Crystal, Space group, Case, Functional, Remark, Result, expt.
InAl4Sb5, Imm2, "(010) surface, ending in AlSb over AlSb, AlSb and AlSb and, on the other side, ending in InSb over AlSb", r2SCAN+rVV10, -, average surface formation energy 0.68 J/m²; lowest empty surface level below the bottom of the conduction band 0.51 eV; mean tensile surface stress τ (in-plane average) 0.5 N/m, -
cubic Rb2GaCrF6, "Fm-3m, cubic", -, r2SCAN+U, -, mean atomic volume 16.7 Å^3/atom, -
La4Zr3O12, P1, -, DFT-r2SCAN, signs depend on the cell's orientation, r11^ion 4.87 pm/V; r13^ion -3.73 pm/V; r23^ion -3.13 pm/V; r21^ion 2.19 pm/V; r12^ion 2.01 pm/V; r31^ion 1.95 pm/V, -
Ga3AlN4, Pmn21, -, DFT-HSE06, -, calculated Eg 3.82 eV, "Al0.25Ga0.75N (alloy, amorphous): optical gap 4.1 eV (film, from transmission cutoff near 300 nm, UV-visible transmission)"
orthorhombic FrLi3Cl4, "Cmcm, orthorhombic", -, r2SCAN shifted to the HSE06 gap, -, "index of refraction for a-polarized light (589 nm) 1.70; n (E ∥ b, λ = 589 nm) 1.69; c-axis refractive index at 589 nm 1.70", -
tetragonal Nb2Co2Pd, "P4/mbm, tetragonal", -, DFT-r2SCAN, -, unscreened Drude ħω_p 2.83 eV; minimum unscreened ħω_p over polarizations 2.49 eV; first (lowest) plasmon energy 14.58 eV; solar energy absorption of an opaque layer 42 %; T_lum (film thickness 10 nm) 16 %; spectral width of the indefinite-permittivity range 0.00 eV, -
SrMg2InGe, I4mm, -, DFT-PBEsol, -, E_f -0.41 eV/atom, -
orthorhombic Sr3Mg2Zn2, "Pbcm, orthorhombic", -, DFT-r2SCAN, -, energy above the convex hull 45 meV atom⁻¹; cohesive energy (E_coh) 1.80 eV/atom; volumetric mass density 3.33 g/cm³, -